r2SCAN meta-GGA gives RuIrZnSn (F-43m, #216) a reflectance (450 nm) of 42 %, a reflectance (550 nm) of 48 %, a reflectance (633 nm) of 44 % and a reflectance (650 nm) of 43 %.